Computed values

rock-salt CrN [Fm-3m] by r2SCAN -> cell volume 71.04 Å³, number of atoms in the cell 8, volume per atom 8.880 Å³
Li$_2$IrSi$_3$ [P6$_3$/mmc, No. 194] by MACE-MPA-0 (machine-learned potential) -> cell volume (Z = 2) 172.6 Å³
Cs$_6$AgI$_5$ [C2/m, No. 12] by r2SCAN+rVV10 -> cell volume 1342 Å³, number of formula units Z 2, volume per atom 55.90 Å³
ScTiRu [Pmmm, No. 47] by PET-OMat-S (machine-learned potential) -> cell volume (Z = 4) 207.6 Å³
Cr$_3$CuC [Pm$\bar{3}$m, No. 221] by r2SCAN -> cell volume 54.47 Å³, number of atoms in the cell 5
In4P3Bi [P-43m] by LDA -> cell volume 218.7 Å³, number of atoms in the cell 8, volume per atom 27.34 Å³
Pb4C3Ge [Amm2] by MACE-MPA-0 (machine-learned potential) -> cell volume (16 atoms) 348.9 Å³
Zr3TiN [Pm-3m] by MACE-MPA-0 (machine-learned potential) -> cell volume (Z = 1) 90.77 Å³
BaSi$_2$O$_2$N$_2$ [Cmc2$_1$, No. 36] by PBE -> cell volume (28 atoms) 381.6 Å³, volume per atom 13.63 Å³
TaCrAl [Amm2, No. 38] by r2SCAN -> cell volume 353.8 Å³, number of formula units Z 8, volume per atom 14.74 Å³
InMnF$_4$ [P$\bar{4}$3m, No. 215] by PBEsol (remark: not the ground state) -> cell volume 107.2 Å³, number of formula units Z 1
Al$_3$P$_2$As [P3m1, No. 156] by GFN1-xTB (tight binding) -> cell volume (Z = 1) 128.7 Å³
Mg2SbAsTe4Br2 [Cm] by MACE-MPA-0 (machine-learned potential) -> cell volume 668.1 Å³, number of atoms in the cell 20
TiSi [Fm-3m] by LDA -> cell volume (Z = 4) 124.9 Å³
ordered Ge$_{0.75}$Si$_{0.25}$ [P$\bar{4}$m2, No. 115] by r2SCAN -> cell volume (4 atoms) 88.54 Å³, volume per atom 22.13 Å³
Cu$_3$AgI$_4$ [P$\bar{4}$3m, No. 215] by PBEsol -> cell volume 223.5 Å³, number of formula units Z 1
Si$_2$H$_6$Cl$_5$SeTa [Cmc2$_1$, No. 36] by rVV10 -> cell volume (Z = 4) 1164 Å³, volume per atom 19.40 Å³
CaCdC$_2$O$_6$ [R$\bar{3}$, No. 148] by PBEsol -> cell volume (hexagonal axes, Z = 3) 354.4 Å³, volume per atom 11.81 Å³
Cs$_2$TlGaF$_6$ [Fm$\bar{3}$m, No. 225] by PBEsol -> cell volume 760.4 Å³, number of formula units Z 4, volume per atom 19.01 Å³
BiOF [P2$_1$3, No. 198] by r2SCAN -> cell volume 200.4 Å³, number of formula units Z 4
TaP [P$\bar{6}$m2, No. 187] by AM05 -> cell volume 30.79 Å³, number of atoms in the cell 2
Sc$_2$O$_3$ [R3m, No. 160] by PBE -> cell volume (hexagonal axes, Z = 3) 187.4 Å³
HfSn$_3$O$_8$ [C2/m, No. 12] by PBE -> cell volume (Z = 2) 307.6 Å³, volume per atom 12.81 Å³
GeSi$_5$ [Imm2, No. 44] by Tersoff (force field) -> cell volume (Z = 2) 245.2 Å³